Computed values

Hf3ZrC3N in Amm2 was studied in LAK (remark: doubtful: it includes the strain energy of another functional's geometry), where its ΔE_f equals -1.3 eV/atom. CsInCl3 in I4/m was studied in DFT (r2SCAN), where its ΔE_f equals -1.7 eV/atom. In2Ga3As2Sb3 in R3m was studied in GAM, where its ΔE_f equals -0.1 eV/atom. Within DFT (r2SCAN), rhombohedral Zn2Ir7Sr3 in R-3m is found to have a ΔE_f of -0.4 eV/atom.